## ordered Hg0.25Zn0.75Te (space group I-42m)
GGA-PBEsol results
unit-cell volume: 471.0 Å³
number of atoms in the cell: 16

## C12H12CrO6 (space group R3)
r²SCAN+rVV10 results
cell volume (hexagonal axes, Z = 3): 883.8 Å³